{"compound": "ordered Fe₂Sb₀.₅As₀.₅", "space_group": "Imma", "method": "r²SCAN", "mean Sb–neighbor distance (9 nearest neighbors) [Å]": 2.726}